r2SCAN run on Al3CoTa2 (R-3m, No. 166), (01-12)-oriented surface, outermost layer half a plane of Ta, subsurface CoAl and, on the other side, outermost layer half a plane of Ta, subsurface 2 Al finished: surface energy averaged over both terminations = 2.61 J m⁻², mean direction-averaged surface stress (tensile positive) = 2.1 N/m
r²SCAN with HSE06 band edges run on calcium ferrite-type Al2MgO4 (Pnma, No. 62), Al interstitial, in the growth that favours it most (remark: further charges may be stable) finished: ΔEf(q = +3) with the Fermi energy at the VBM = -6.27 eV, ΔEf(q = +2) with the Fermi energy at the VBM = -1.53 eV, ΔEf(q = +1) with the Fermi energy at the VBM = 4.36 eV, ΔEf(q = 0) with the Fermi energy at the VBM = 11.46 eV
MS0 run on GeSn6C (R3m, No. 160), at 8 GPa finished: electronic DOS in a window of about ±0.2 eV centered on the Fermi energy = 0.305 states/eV per atom
r2SCAN run on Ga3Zn8Ca3 (Immm, No. 71) finished: partial DOS of Ca 3d states at EF per eV and Ca atom = 0.54, partial DOS of Zn 3d states at EF per eV and Zn atom = 0.007, partial DOS of Ga 4s states at EF per eV and Ga atom = 0.050, partial DOS of Ga 4p states at EF per eV and Ga atom = 0.33
r²SCAN+rVV10 run on glassy 32.5In2O3-24.8Al2O3-29.1SnO2-13.7Ga2O3 (mol%) (remark: a learned potential made the glass) finished: average Z*(Al) = 2.87 e, average Z*(Ga) = 2.96 e, average Z*(In) = 3.26 e, average Z*(O) = -2.03 e, average Z*(Sn) = 3.99 e
r²SCAN+rVV10 run on ReNa2Br6 (R-3, No. 148) finished: effective mass of conduction electrons within the a–b plane = 4.6 m₀, effective electron mass in the c direction = 3.8 m₀
r2SCAN run on CaBa4Si2Sb (I4/mcm, No. 140) finished: D_calc = 4.27 g/cm^3, signed distance to the hull of all other phases (positive above) = 44 meV atom⁻¹, E_coh = 3.49 eV/atom, electronic density of states at the Fermi level N(EF) = 0.23 per eV per atom
r2SCAN run on NbZr5C6 (C2/m, No. 12) finished: real dielectric function ε1(633 nm) = 7.2, imaginary part of the dielectric constant at a wavelength of 633 nm = 14
r2SCAN run on La4ZnIn3 (P4/mmm), (001) surface, ending in In over La, In, La and In finished: work function Φ = 3.9 eV
LDA run on Ti2RuNiAl2 (P-6m2) (remark: doubtful: it includes the strain energy of another functional's geometry) finished: ΔHf = -0.5 eV/atom
LDA run on GaAgSO (C2, No. 5) (remark: doubtful: a label or description may not fit the structure that was computed) finished: mean atomic volume = 16 Å3/atom
r2SCAN run on Y8P3NSe3 (R-3m, No. 166) finished: free-carrier plasma frequency = 2.92 eV, Fermi velocity vF (rms) = 3.86 ×10⁵ m/s, ρ·λ = 25.2 ×10⁻¹⁶ Ω m², smallest intraband plasma frequency = 2.28 eV, highest plasma frequency ωp in any direction = 3.19 eV, product of bulk resistivity and mean free path (ρ0λ) along the optimal axis = 21.6 ×10⁻¹⁶ Ω m²
HSE06 with spin–orbit coupling run on Al0.6875Ga0.3125As0.5Sb0.5/InP, coherently strained to (001)-oriented InP finished: conduction band discontinuity ΔEc (positive if higher in InP) = -0.750 eV, valence band discontinuity ΔEv (positive if higher in Al0.6875Ga0.3125As0.5Sb0.5) = 0.572 eV, theoretical Eg(Al0.6875Ga0.3125As0.5Sb0.5) = 1.56 eV, theoretical Eg(InP) = 1.38 eV
r2SCAN run on PdBaAsO6 (P312, No. 149) (remark: without LO-TO splitting) finished: ω_max(Γ) = 683 cm⁻¹
r2SCAN run on NbMo2WO8 (P2/m, No. 10) finished: mean atomic volume = 11 Å3/atom
r²SCAN+U run on Ca2GaMoO6 (P21/c), (001) surface, ending in Ca2O2 over 2 O, from the bulk band edges finished: surface electron affinity (EA) = 1.9 eV